DFT results

Task: estimate the r²SCAN+rVV10 result for cubic Na₆HS₂F [Fm-3m].
Answer: volume of the unit cell (Z = 4) 663.6 Å³

Q: What does DFT (PBEsol) give for trigonal Sr₃Nb₂TiO₉ [P-3m1]?
A: The volume of the unit cell (Z = 1) is 188.7 Å³ and the volume per atom is 12.58 Å³.

Q: What does r²SCAN+rVV10 give for monoclinic Ta₂B₂O₇(C₂O₄) [Cm]?
A: The volume of the unit cell is 585.1 Å³ and the number of atoms in the cell is 34.

Q: What does DFT-LDA give for hexagonal NbSiC₂ [P6₃mc]?
A: The volume of the unit cell is 94.93 Å³ and the number of atoms in the cell is 8.

Task: estimate the DFT (PBEsol) result for tetragonal Y₄AlS₃ [I4/mmm].
Answer: volume of the unit cell 348.4 Å³ and number of atoms in the cell 16

Task: estimate the DFT (PBE) result for hexagonal Lu₂FeIn₃ [P6₃/mmc].
Answer: volume of the unit cell 556.8 Å³ and number of formula units Z 4

Task: estimate the hybrid DFT (HSE06) result for monoclinic CsHP₂MoO₉ [P2₁/c].
Answer: volume of the unit cell 911.6 Å³ and number of atoms in the cell 56

Task: estimate the PBE+D3(BJ) result for trigonal In₂SeS [P3m1].
Answer: volume of the unit cell 219.8 Å³, number of formula units Z 2 and volume per atom 27.47 Å³

Q: What does SevenNet-0 (machine-learned potential) give for monoclinic Ni₂GeSi [P2₁/m]?
A: The volume of the unit cell is 103.2 Å³, the number of formula units Z is 2 and the volume per atom is 12.89 Å³.

Q: What does DFT-LDA give for zinc blende Si₀.₅Ge₀.₅ [F-43m]?
A: The volume of the unit cell (8 atoms) is 166.1 Å³.

Task: estimate the DFT (PBEsol) result for Zn5SSe4 [R3m].
Answer: volume of the unit cell (hexagonal axes, 30 atoms) 651.3 Å³

Q: What does PET-OMat-S (machine-learned potential) give for Rh4PtAl5 [P4/mmm]?
A: The volume of the unit cell is 137.7 Å³ and the number of atoms in the cell is 10.

Task: estimate the DFT (PBE) result for LaCdSn [P63/mmc].
Answer: volume of the unit cell 169.0 Å³ and number of atoms in the cell 6

Task: estimate the r²SCAN+rVV10 result for Pm2SnI2 [R-3m].
Answer: volume of the unit cell (hexagonal axes) 557.2 Å³, number of atoms in the cell 15 and volume per atom 37.15 Å³

Task: estimate the PET-OMat-S (machine-learned potential) result for tetragonal SrPb₂Bi [P4/mmm].
Answer: volume of the unit cell (Z = 1) 130.9 Å³

Q: What does hybrid DFT (HSE06) give for hexagonal LiCl [P6₃mc]?
A: The volume of the unit cell is 82.40 Å³ and the number of formula units Z is 2.

Task: estimate the DFT (PBEsol) result for hexagonal Li₆CTe [P-6m2].
Answer: volume of the unit cell (Z = 1) 120.1 Å³ and volume per atom 15.02 Å³

Q: What does DFT (r2SCAN) give for trigonal Ba₃ScCo₂O₉ [P-3m1]?
A: The volume of the unit cell is 190.2 Å³ and the number of atoms in the cell is 15.

Q: What does rVV10 give for rock salt PbSe?
A: The volume of the unit cell (Z = 4) is 242.4 Å³.

Task: estimate the DFT (PBE) result for cubic LaRu₄Sb₁₂ [Im-3].
Answer: volume of the unit cell 826.5 Å³, number of atoms in the cell 34 and volume per atom 24.31 Å³

Task: estimate the DFT (r2SCAN) result for rhombohedral In₄NAs₂P [R3m].
Answer: volume of the unit cell (hexagonal axes, 24 atoms) 585.0 Å³ and volume per atom 24.38 Å³

Task: estimate the PET-OMat-S (machine-learned potential) result for GaSb.
Answer: volume of the unit cell (8 atoms) 240.1 Å³ and volume per atom 30.02 Å³

Q: What does OFR2 give for cubic TiPdNiGa [F-43m]?
A: The volume of the unit cell (Z = 4) is 217.1 Å³.

Task: estimate the RPBE result for dolomite CaMgC2O6 [R-3].
Answer: volume of the unit cell (hexagonal axes, 30 atoms) 345.4 Å³

Q: What does MS1 give for hexagonal ZrPdSn [P6₃/mmc]?
A: The volume of the unit cell (6 atoms) is 114.0 Å³.

Task: estimate the DFT (PBE) result for trigonal GaAl₃As₂Sb₂ [P3m1].
Answer: volume of the unit cell (8 atoms) 215.0 Å³

Task: estimate the PET-MAD-S 1.6 (machine-learned potential) result for monoclinic BaNaBiTe₃ [P2₁/m].
Answer: volume of the unit cell 425.6 Å³ and number of atoms in the cell 12

Task: estimate the DFT (PBEsol) result for CoCu4Al7 [Cmm2].
Answer: volume of the unit cell (24 atoms) 330.1 Å³

Task: estimate the PET-OMat-S (machine-learned potential) result for orthorhombic CaIrNi [Imma].
Answer: volume of the unit cell 200.6 Å³ and number of atoms in the cell 12

Q: What does DFT (PBEsol) give for monoclinic Pd₄Au₂Cu₅ [C2/m]?
A: The volume of the unit cell (Z = 2) is 299.9 Å³ and the volume per atom is 13.63 Å³.

Q: What does DFT (PBEsol) give for MgZnSnSe4 [Ama2]?
A: The volume of the unit cell is 740.1 Å³ and the number of atoms in the cell is 28.

Q: What does PET-OMAD-S (machine-learned potential) give for CsCl-type RuSi [Pm-3m]?
A: The volume of the unit cell is 24.61 Å³ and the number of formula units Z is 1.